Computed values

Task: estimate the r2SCAN result for monoclinic CoRh2 intermetallic (space group Cm).
Answer: elastic stiffness C11 404 GPa, elastic stiffness C12 155 GPa, elastic stiffness C13 177 GPa, elastic stiffness C22 418 GPa, elastic stiffness C23 157 GPa and elastic stiffness C33 379 GPa

Task: estimate the r2SCAN result for beta-NaFeO2-type lithium thiogallate.
Answer: elastic stiffness C11 84.1 GPa, elastic stiffness C12 37.5 GPa, elastic stiffness C13 25.1 GPa, elastic stiffness C22 70.3 GPa, elastic stiffness C23 27.8 GPa and elastic stiffness C33 92.2 GPa

Q: What does r2SCAN give for tetragonal CuAgZn5 intermetallic (space group P4/mmm)?
A: The elastic stiffness C11 is 152 GPa, the elastic stiffness C12 is 49.0 GPa, the elastic stiffness C13 is 87.0 GPa, the elastic stiffness C33 is 132 GPa, the elastic stiffness C44 is 59.2 GPa and the elastic stiffness C66 is 18.1 GPa.

Q: What does r2SCAN give for monoclinic CaPt2InSn intermetallic (space group P2_1/m)?
A: The elastic stiffness C46 is -6.2 GPa.

Q: What does r2SCAN+U give for beta-triuranium octoxide?
A: The elastic stiffness C11 is 260 GPa, the elastic stiffness C12 is 151 GPa, the elastic stiffness C13 is -0.6 GPa, the elastic stiffness C22 is 386 GPa, the elastic stiffness C23 is 28.1 GPa and the elastic stiffness C33 is 418 GPa.

Task: estimate the r2SCAN result for triclinic AgPt(PO4)2 (space group P-1).
Answer: elastic stiffness C11 112 GPa, elastic stiffness C12 21.6 GPa, elastic stiffness C13 22.5 GPa, elastic stiffness C22 101 GPa, elastic stiffness C23 21.3 GPa and elastic stiffness C33 46.8 GPa

Q: What does r2SCAN+rVV10 give for monoclinic LaBr2Cl (space group P2_1/m)?
A: The elastic stiffness C11 is 46.4 GPa, the elastic stiffness C12 is 30.4 GPa, the elastic stiffness C13 is 19.2 GPa, the elastic stiffness C22 is 66.6 GPa, the elastic stiffness C23 is 32.7 GPa and the elastic stiffness C33 is 51.2 GPa.

Q: What does r2SCAN give for Ca2Ni3RhGe4 (space group P-4m2)?
A: The elastic stiffness C11 is 174 GPa, the elastic stiffness C12 is 64.3 GPa, the elastic stiffness C13 is 93.8 GPa, the elastic stiffness C33 is 173 GPa, the elastic stiffness C44 is 64.2 GPa and the elastic stiffness C66 is 52.4 GPa.

Task: estimate the r2SCAN result for triclinic Na2LiP3O9·4H2O (space group P-1).
Answer: elastic stiffness C45 1.4 GPa, elastic stiffness C46 0.0 GPa and elastic stiffness C56 -2.3 GPa

Q: What does r2SCAN+rVV10 give for rhombohedral CdTe (cadmium telluride) (space group R-3m) (remark: elastically unstable)?
A: The elastic stiffness C11 is 47.9 GPa, the elastic stiffness C12 is 20.2 GPa, the elastic stiffness C13 is 4.3 GPa, the elastic stiffness C33 is 20.9 GPa, the elastic stiffness C44 is -3.3 GPa and the elastic stiffness C14 is -0.5 GPa.

Task: estimate the r2SCAN result for tetragonal GdBi2O4Br (space group P4/mmm).
Answer: elastic stiffness C11 169 GPa, elastic stiffness C12 88.3 GPa, elastic stiffness C13 32.1 GPa, elastic stiffness C33 82.2 GPa, elastic stiffness C44 25.0 GPa and elastic stiffness C66 83.1 GPa

Q: What does r2SCAN+rVV10 give for Cu3Te4 (space group C2/m)?
A: The elastic stiffness C46 is -0.9 GPa.